At the r2SCAN, for the best-conducting or the mean polarisation level, the Mg-Zn compound MgZn (space group #194) shows an energy of the lowest plasmon for the best-conducting or the mean polarisation of 12.04 eV.
At the r2SCAN, for the best-conducting or the mean polarisation level, the Li-Au-Sn compound LiAuSn (space group #194) shows an energy of the lowest plasmon for the best-conducting or the mean polarisation of 10.26 eV.
According to r2SCAN, for the best-conducting or the mean polarisation, the barium niobium telluride BaNbTe3 (space group #194) has an energy of the lowest plasmon for the best-conducting or the mean polarisation of 14.18 eV.
At the PBEsol, for the best-conducting or the mean polarisation level, SrCaPt (space group F-43m) (wavelength: 633, thickness: 10) (remark: above a zero of ε1 at 0.29 eV that is too damped to count) shows an energy of the lowest plasmon for the best-conducting or the mean polarisation of 2.79 eV.
At the r2SCAN, for the best-conducting or the mean polarisation level, the thorium nickel phosphide ThNi2P2 (space group #129) (remark: above a zero of ε1 at 1.07 eV that is too damped to count) shows an energy of the lowest plasmon for the best-conducting or the mean polarisation of 17.89 eV.
According to r2SCAN, for the best-conducting or the mean polarisation, the Li-Ag-Bi compound Li2AgBi (space group #225) (remark: above a zero of ε1 at 1.09 eV that is too damped to count) has an energy of the lowest plasmon for the best-conducting or the mean polarisation of 11.91 eV.
According to r2SCAN, for the best-conducting or the mean polarisation, the Ca-In-Sn compound CaIn7Sn (space group #42) has an energy of the lowest plasmon for the best-conducting or the mean polarisation of 11.57 eV.
According to PBEsol, for the best-conducting or the mean polarisation, the Sr-Mg-Ga compound SrMg3Ga (space group #129) (wavelength: 300, thickness: 10) has an energy of the lowest plasmon for the best-conducting or the mean polarisation of 10.66 eV.
According to r2SCAN+rVV10, for the best-conducting or the mean polarisation, the Na-Cd-In compound NaCdIn2 (space group #166) has an energy of the lowest plasmon for the best-conducting or the mean polarisation of 10.39 eV.
According to r2SCAN, for the best-conducting or the mean polarisation, the Li-Pd-Al compound LiPdAl2 (space group #225) has an energy of the lowest plasmon for the best-conducting or the mean polarisation of 2.00 eV.
According to r2SCAN+rVV10, for the best-conducting or the mean polarisation, the lithium calcium bismuth telluride LiCaBiTe (space group #129) has an energy of the lowest plasmon for the best-conducting or the mean polarisation of 2.27 eV.
At the r2SCAN, for the best-conducting or the mean polarisation level, the Ti-Pd compound TiPd3 (space group #194) (remark: above a zero of ε1 at 0.49 eV that is too damped to count) shows an energy of the lowest plasmon for the best-conducting or the mean polarisation of 9.51 eV.
At the r2SCAN+rVV10, for the best-conducting or the mean polarisation level, BaZr2SbTe5 (space group #44) shows an energy of the lowest plasmon for the best-conducting or the mean polarisation of 14.02 eV.
At the PBE, for the best-conducting or the mean polarisation level, Zr3Ru2Pd (space group Cmmm) (wavelength: 633, thickness: 10) shows an energy of the lowest plasmon for the best-conducting or the mean polarisation of 11.47 eV.
At the PBEsol, for the best-conducting or the mean polarisation level, the lithium bismuth antimonide LiBiSb2 (space group #164) (wavelength: 350, thickness: 10) shows an energy of the lowest plasmon for the best-conducting or the mean polarisation of 4.66 eV.
At the r2SCAN, for the best-conducting or the mean polarisation level, the platinum silicide PtSi2 (space group #225) (remark: above a zero of ε1 at 1.68 eV that is too damped to count) shows an energy of the lowest plasmon for the best-conducting or the mean polarisation of 21.07 eV.
At the r2SCAN, for the best-conducting or the mean polarisation level, SrMgCd2 (space group Fm-3m) shows an energy of the lowest plasmon for the best-conducting or the mean polarisation of 8.69 eV.
At the r2SCAN+rVV10, for the best-conducting or the mean polarisation level, the yttrium bismuth telluride YBi2Te (space group #129) shows an energy of the lowest plasmon for the best-conducting or the mean polarisation of 15.63 eV.
At the r2SCAN, for the best-conducting or the mean polarisation level, the tantalum ruthenium silicide TaRuSi (space group #62) (remark: above a zero of ε1 at 0.84 eV that is too damped to count) shows an energy of the lowest plasmon for the best-conducting or the mean polarisation of 23.38 eV.
According to r2SCAN+rVV10, for the best-conducting or the mean polarisation, the lithium lanthanum germanide Li2La2Ge3 (space group #63) (wavelength: 633, thickness: 10) has an energy of the lowest plasmon for the best-conducting or the mean polarisation of 13.56 eV.
At the r2SCAN, for the best-conducting or the mean polarisation level, Hf2Zr2B2Cl3 (space group #160) (wavelength: 633, thickness: 10) shows an energy of the lowest plasmon for the best-conducting or the mean polarisation of 20.51 eV and a photon energy at which transitions between bands give an ε2 of 1 for the best-conducting or the mean polarisation of 0.46 eV.
According to PBE, for the best-conducting or the mean polarisation, YCBr (space group C2/m) (wavelength: 633, thickness: 10) has an energy of the lowest plasmon for the best-conducting or the mean polarisation of 2.36 eV.
At the r2SCAN+rVV10, for the best-conducting or the mean polarisation level, AlReO2F4 (space group #123) shows an energy of the lowest plasmon for the best-conducting or the mean polarisation of 3.20 eV.
At the r2SCAN, for the best-conducting or the mean polarisation level, the Li-Pt-Al compound LiPt2Al4 (space group #166) shows an energy of the lowest plasmon for the best-conducting or the mean polarisation of 2.70 eV.
According to PBEsol, for the best-conducting or the mean polarisation, the Sc-Mg-Zr-Pt compound Sc3MgZr4Pt8 (space group #221) (wavelength: 633, thickness: 10) (remark: above a zero of ε1 at 2.49 eV that is too damped to count) has an energy of the lowest plasmon for the best-conducting or the mean polarisation of 12.40 eV.
At the r2SCAN+rVV10, for the best-conducting or the mean polarisation level, the scandium rhodium silicide ScRhSi (space group #62) shows an energy of the lowest plasmon for the best-conducting or the mean polarisation of 18.30 eV.
According to r2SCAN, for the best-conducting or the mean polarisation, Ni6SiTe2 (space group #107) has an energy of the lowest plasmon for the best-conducting or the mean polarisation of 19.17 eV.
At the r2SCAN+rVV10, for the best-conducting or the mean polarisation level, the Ba-Bi compound Ba2Bi (space group #139) shows an energy of the lowest plasmon for the best-conducting or the mean polarisation of 8.97 eV.
At the r2SCAN+rVV10, for the best-conducting or the mean polarisation level, the Lu-Ir-Sn compound LuIrSn (space group #189) shows an energy of the lowest plasmon for the best-conducting or the mean polarisation of 16.35 eV.
At the r2SCAN, for the best-conducting or the mean polarisation level, the Sr-Pt-Hg compound SrPtHg8 (space group #123) shows an energy of the lowest plasmon for the best-conducting or the mean polarisation of 8.10 eV.
At the PBEsol, for the best-conducting or the mean polarisation level, layered LiTiO2 (wavelength: 633, thickness: 10) shows an energy of the lowest plasmon for the best-conducting or the mean polarisation of 2.34 eV and a photon energy at which transitions between bands give an ε2 of 1 for the best-conducting or the mean polarisation of 3.90 eV.
According to r2SCAN, for the best-conducting or the mean polarisation, the scandium rhodium phosphide ScRh5P (space group #123) has an energy of the lowest plasmon for the best-conducting or the mean polarisation of 21.63 eV.